Within r²SCAN, rhombohedral K₃MgIrH₆ in R3̄m is found to have a volume of the unit cell (hexagonal axes, 33 atoms) of 698.6 Å³. hexagonal Laves phase VBe₂ was studied in r²SCAN, where its unit cell volume (Z = 4) equals 116.2 Å³. hexagonal TbGaAl in P6̄m2 was studied in r²SCAN, where its unit cell volume equals 61.65 Å³ and its number of formula units Z equals 1. Within DFT-LDA, CaHfN2 in R-3m is found to have a unit cell volume (hexagonal axes) of 149.2 Å³, a number of formula units Z of 3 and a volume per atom of 12.43 Å³. Within r²SCAN, Gd3NTe3 in Pnma is found to have a unit-cell volume (28 atoms) of 797.4 Å³. Within r²SCAN, rhombohedral Ta₂NbW₃ in R3̄m is found to have a unit cell volume (hexagonal axes, 18 atoms) of 316.5 Å³. PdZnO2 in R-3m was studied in GGA-PBEsol, where its conventional cell volume (hexagonal axes, 12 atoms) equals 136.9 Å³ and its volume per atom equals 11.41 Å³. orthorhombic FeGe₂ in Fmmm was studied in CHGNet 0.3.0 (machine-learned potential), where its unit-cell volume (24 atoms) equals 345.7 Å³. Within r²SCAN, monoclinic Pd₈ZnSb₂ in C2/m is found to have a conventional cell volume of 358.2 Å³, a number of formula units Z of 2 and a volume per atom of 16.28 Å³. Within SevenNet-0 (machine-learned potential), monoclinic La₄Ga₂SiGe₅ in C2 (remark: doubtful: it relaxed to a cell whose proportions differ from the given one's by over 8%) is found to have a unit cell volume of 568.6 Å³ and a number of formula units Z of 2. Au2Si3Bi in P1 was studied in r²SCAN, where its unit-cell volume equals 1710 Å³ and its number of atoms in the cell equals 78. triclinic CH₅SeSBr₃ in P1 was studied in r2SCAN+rVV10, where its conventional cell volume (Z = 2) equals 387.6 Å³. Within PET-MAD-S 1.6 (machine-learned potential), PbSnSSe in R3m is found to have a volume of the unit cell (hexagonal axes) of 325.2 Å³ and a number of formula units Z of 3. triclinic Ni₇PdPt₃ in P1 was studied in r²SCAN, where its conventional cell volume equals 136.9 Å³ and its number of atoms in the cell equals 11. tetragonal AlPt in P4/mmm was studied in HSEsol, where its cell volume V (2 atoms) equals 28.28 Å³. Within PBE+D3(BJ), monoclinic Ti₄S₆TeSe in Pm is found to have a unit-cell volume of 240.3 Å³, a number of formula units Z of 1 and a volume per atom of 20.02 Å³. Within r²SCAN, monoclinic AlGe in Cm is found to have a conventional cell volume of 166.6 Å³ and a number of atoms in the cell of 8. orthorhombic In₂VCl₅ in Imm2 was studied in r2SCAN+U+rVV10, where its unit-cell volume equals 473.3 Å³, its number of formula units Z equals 2 and its volume per atom equals 29.58 Å³. Within r²SCAN, tetragonal Rh₂ZnPdBi₈ in I4/mmm is found to have a unit cell volume of 626.0 Å³ and a number of formula units Z of 2. Within PBE+U, orthorhombic EuCoAl₄ in Pmma is found to have a unit-cell volume of 219.8 Å³ and a number of formula units Z of 2. Mg4CdSnO6 in P-3m1 was studied in GGA-PBE, where its conventional cell volume equals 139.9 Å³ and its number of formula units Z equals 1. Within Stillinger-Weber (force field), trigonal HgZn₂STe₂ in P3m1 is found to have a cell volume (6 atoms) of 160.2 Å³. Ag2Cu2TeO6 in C2/m was studied in HSE (remark: not the ground state), where its unit cell volume equals 314.6 Å³ and its number of formula units Z equals 2. TiSnS4 in P-3m1 was studied in PBE+D3(BJ), where its volume of the unit cell (6 atoms) equals 122.2 Å³. Within r²SCAN, eringaite (Ca₃Sc₂Si₃O₁₂) is found to have a volume of the conventional unit cell of 1835 Å³ and a number of atoms in the cell of 160. Within r2SCAN+rVV10+SOC, tetragonal Hg₂GeSiAs₄ in I4̄ is found to have a unit cell volume of 387.8 Å³, a number of formula units Z of 2 and a volume per atom of 24.24 Å³. monoclinic Sn₂PbGeSe₂Te₂ in Pm was studied in rVV10, where its cell volume V (8 atoms) equals 248.2 Å³ and its volume per atom equals 31.02 Å³. Within r²SCAN, trigonal KGeAs in P3m1 is found to have a unit cell volume (Z = 1) of 81.82 Å³. monoclinic ordered Hg₀.₅Zn₀.₅S in Cm was studied in PET-OMat-S (machine-learned potential), where its conventional cell volume equals 372.9 Å³ and its number of atoms in the cell equals 16. Within r²SCAN, rhombohedral BiSc₃Te₂ in R3̄m is found to have a unit cell volume (hexagonal axes, Z = 3) of 472.5 Å³. Within r2SCAN+rVV10, ZnSbO2Cl in P21/m is found to have a unit cell volume (Z = 2) of 161.7 Å³ and a volume per atom of 16.17 Å³. tetragonal Pb₃ZrSn₂O₉ in P4/mmm was studied in SevenNet-l3i5 (machine-learned potential), where its unit cell volume (Z = 1) equals 215.2 Å³.